Computed values

LaPd4Zn7Ga (Cm, monoclinic) (far pair) was studied in HSEsol (remark: doubtful: it includes the strain energy of another functional's geometry), where its pair association energy (negative favors association) equals -0.006 eV.

Within OFR2, Ni11AsSi4 (Amm2, orthorhombic) (close pair) (remark: doubtful: it includes the strain energy of another functional's geometry) is found to have a pair association energy (negative favors association) of 0.137 eV.

Ta6VMo5C2N6 (Cm) (far pair) was studied in PET-OMAD-S (machine-learned potential), where its pair association energy (negative favors association) equals 0.239 eV.

Within PET-OMat-S (machine-learned potential), Ga6Al2P2SiSb5 (Amm2, orthorhombic) (far pair) is found to have a pair association energy (negative favors association) of 0.188 eV.

Within r2SCAN, W4Ir4MnCo7 (Cm, monoclinic) (close pair) (remark: doubtful: the reference from which the result counts may be unsound) is found to have a pair association energy (negative favors association) of 0.194 eV.

Pb4Cd2Sn2AsTe7 (Cm, monoclinic) (far pair) was studied in MACE-MPA-0 (machine-learned potential), where its pair association energy (negative favors association) equals -0.037 eV.

ordered Ga0.6Al0.4B2P3 (P1, triclinic) (close pair) was studied in SOGGA (remark: doubtful: the reference from which the result counts may be unsound), where its pair association energy (negative favors association) equals 0.182 eV.